Compound & Functional & Calculated band-gap energy [eV] \\
\hline
jadarite NaLiHSiB$_3$O$_8$ & r²SCANh & 6.95 \\